Simulation summary

Formula, Space group, Functional, Result
SnNa, #148, DFT-r2SCAN, unit-cell volume (hexagonal axes) 1062 Å³; number of atoms in the cell 36
Ni3Pd3CoMn, #115, DFT-PBE, unit-cell volume 104.6 Å³; number of formula units Z 1
Ca2Sr2BaO5, #12, rigid-ion Morse (force field), unit-cell volume (20 atoms) 324.9 Å³
Zn2MgSr, #166, DFT-PBEsol, "unit-cell volume (hexagonal axes, Z = 3) 295.4 Å³; volume per atom 24.62 Å³"
NiSbO4, #65, DFT-r2SCAN, unit-cell volume 125.3 Å³; number of atoms in the cell 12; volume per atom 10.44 Å³
Ga5P3Sb2, #160, PET-OMAD-S (machine-learned potential), "unit-cell volume (hexagonal axes, 30 atoms) 696.7 Å³; volume per atom 23.22 Å³"
Ca2Sb2O2Se3, #12, DFT-r2SCAN, unit-cell volume (Z = 2) 397.3 Å³; volume per atom 22.07 Å³
MgPbSSe, #38, DFT (LDA), unit-cell volume 185.3 Å³; number of formula units Z 2
AlMn2N3, #8, r2SCAN+rVV10, unit-cell volume (Z = 2) 117.2 Å³; volume per atom 9.770 Å³
hexagonal Mn5Si3, P63/mcm, vdW-DF3-opt2, unit-cell volume 180.5 Å³; number of formula units Z 2
AlNb2SiGe, #44, PET-OMat-S (machine-learned potential), unit-cell volume (10 atoms) 162.5 Å³; volume per atom 16.25 Å³
GeCu2O4, #15, DFT-HSE06, unit-cell volume (28 atoms) 306.5 Å³